Simulation summary

* Cu3Pt [P4/nmm], (001) in-plane biaxial strain of +1.2%: r2SCAN meta-GGA lattice strain perpendicular to the (001) planes -2.168 %